Compound, Symmetry, Method, ΔE_hull [meV/atom], Cohesive energy Ec [eV per atom], Density of states at the Fermi level [per eV per atom], γ_band [mJ/(mol K²)], Calculated density [g/cm^3]
rhombohedral Sc8As3PS3, R-3m, r2SCAN meta-GGA, 38, 5.25, 0.45, 15.8, 3.94